Calculations on a vacancy on the selenium sublattice in cubic ZnMg₃Se₄ in P4̄3m, no. 215 with HSE (remark: further charges may be stable) yield a (0/+2) charge transition level above the VBM of 1.88 eV and a (0/+2) charge transition level below the CBM of 1.37 eV.
With PBEsol + SOC, we obtain for trigonal platinum ditelluride (PtTe₂) in P3̄m1, no. 164 a critical temperature for superconductivity with Coulomb parameter μ* = 0.10 of 0.22 K and a critical temperature for superconductivity with Coulomb parameter μ* = 0.16 of 0.00 K.
Calculations on orthorhombic NbTaAl₂O₈ in Imm2, no. 44 with PBEsol0+SOC yield an atomic volume of 10.1 Å^3/atom.
Calculations on amorphous C51H49 at 2.213 g/cm³ with r2SCAN+rVV10 (remark: a learned potential made the glass; the glass is under strong stress) yield a Cahill-Watson-Pohl minimum thermal conductivity at T = 300 K of 2.1 W/m-K, a high-temperature amorphous limit of thermal conductivity (Cahill–Pohl) of 4.9 W/m-K, a longitudinal sound speed c_L of 12.3 km s⁻¹ and a S-wave velocity of 6.60 km s⁻¹.
With Boltzmann equation in PET-MAD, on a structure that the potential relaxed and DFT didn't, we obtain for orthorhombic ZnHg₂Cs₂Te₄ in Ibam, no. 72 (temperature: 300) an average phonon broadening relative to mode frequency at 300 K from the BTE with a machine-learning force field of 19.60 %.
Calculations on orthorhombic Zn₅Ni₆Ge in Cmmm, no. 65 with r²SCAN yield a Ni 3d partial density of states at the Fermi level per eV per Ni atom of 0.66, a Zn 3d partial density of states at the Fermi level per eV per Zn atom of 0.011, a Ge 4s partial density of states at the Fermi level per eV per Ge atom of 0.056 and a Ge 4p partial density of states at the Fermi level per eV per Ge atom of 0.44.
Calculations on C7H3OClF2 in P-1 with r2SCAN+rVV10 shifted to the HSE06 gap yield a RI (long-wavelength limit) of 1.78, a high-frequency dielectric constant of 3.17, a n at 589 nm of 1.83, a birefringence in the long-wavelength limit of 0.437, a birefringence Δn at 589 nm of 0.502 and an Abbe number (ν_d) of 19.
With r2SCAN with HSE06 band edges, we obtain for interstitial Ge in rutile GeO2 in P42/mnm (remark: further charges may be stable) a zero-phonon transition energy for hole capture by the q = +2 defect of 2.01 eV, a relaxation energy for hole capture in charge state +2 of 1.28 eV, a mean phonon energy ħω for hole capture at q = +2 of 71 meV and a Huang–Rhys factor S (lower bound, hole capture, q = +2) of 18.1.
Calculations on conduction electrons in monoclinic InAgTeSe in Cc, no. 9 with r2SCAN + SOC (remark: The undoped crystal's own electrons and holes change the coefficient by 10 μV/K or more up to 10¹⁸ per cm³ at 900 K, and the second set's often at heavier doping and lower temperature too. Those values hang on the gap, and on giving electrons and holes the same relaxation time. r2SCAN usually makes a gap too narrow. HSE06 gives these bands a gap of 0.81 eV) yield a thermoelectric power at 600 K and a carrier density of 1e+18 cm⁻³ of -245 uV/K and a thermoelectric power at 600 K and a carrier density of 1e+19 cm⁻³ of -104 uV/K.
With r2SCAN+U, we obtain for monoclinic TiCo₂Sr₃O₉ in C2, no. 5 a product of resistivity and electron mean free path along the least favourable axis of 208 ×10⁻¹⁶ Ω m² and a spin polarisation of the current of 78 %.
Calculations on a neutral H interstitial in RbMgIrCl6 in P312 (27-atom cell) with GGA-PBEsol (remark: doubtful: the result may have an error that comes from the set-up or the analysis) yield a maximum local spin moment of 0.247 μ_B.
With r²SCAN, we obtain for the (100) face of cubic rubidium auride (RbAu) in Pm3̄m, no. 221 (terminated by half a layer of Rb, with Au beneath, from the bulk band edges) (remark: The ionisation energy lies outside the usual range, so it may be wrong) a surface ionization potential (IP) of 1.61 eV.
With r²SCAN, we obtain for orthorhombic Al₅GaZr₂ in Pbam, no. 55 a Zr 4d PDOS per atom integrated over occupied states of 3.5, a DOS-weighted average of E − E_F over occupied Zr 4d states of -2.86 eV, a Ga 4s PDOS per atom integrated over occupied states of 1.0, a DOS-weighted average of E − E_F over occupied Ga 4s states of -7.29 eV, a Ga 4p PDOS per atom integrated over occupied states of 2.2 and a DOS-weighted average of E − E_F over occupied Ga 4p states of -4.07 eV.
With r2SCAN+rVV10, we obtain for amorphous Ti88Y12 oxide (remark: a learned potential made the glass) a harmonic lattice specific heat C_V at 500 K of 0.771 J/(g K) and a harmonic lattice specific heat C_V at 600 K of 0.800 J/(g K).
With r²SCAN, we obtain for monoclinic tricalcium uranate (Ca₃UO₆) in P2₁/c, no. 14 an elastic stiffness C44 of 57.5 GPa, an elastic stiffness C55 of 48.9 GPa, an elastic stiffness C66 of 47.9 GPa, an elastic stiffness C15 of -6.0 GPa, an elastic stiffness C25 of -5.2 GPa and an elastic stiffness C35 of 11.0 GPa.
With HSE06 + SOC, we obtain for hole-type charge carriers in rhombohedral NbCu₃Se₃S in R3m, no. 160 a thermoelectric power at 900 K and a carrier density of 1e+18 cm⁻³ of 698 uV/K, a thermoelectric power at 900 K and a carrier density of 1e+19 cm⁻³ of 500 uV/K, a thermoelectric power at 900 K and a carrier density of 1e+20 cm⁻³ of 310 uV/K and a thermoelectric power at 900 K and a carrier density of 1e+21 cm⁻³ of 146 uV/K.